MACE-MPA-0 (machine-learned potential) gives Fe2LaSi2N in Cmmm (remark: not the ground state; doubtful) a unit cell volume (Z = 2) of 168.5 Å³.